Computed values

When Ge3As2Te6 in R-3m is calculated with r2SCAN+rVV10, the B/G is 1.39, the v_l is 3.57 km s⁻¹, the speed of sound (transverse waves) is 2.16 km s⁻¹, the average speed of sound is 2.39 km s⁻¹, the Debye temp. is 237 K and the amorphous limit of the lattice thermal conductivity is 0.49 W/mK. We ran r²SCAN on Sc2TiGa9 in P4/mmm (remark: metallic, and in good metals electrons carry most of the heat) and found that its B/G is 2.53, its v_l is 4.58 km s⁻¹, its speed of sound (transverse waves) is 2.33 km s⁻¹, its average speed of sound is 2.61 km s⁻¹, its Debye temp. is 306 K and its amorphous limit of the lattice thermal conductivity is 0.80 W/mK.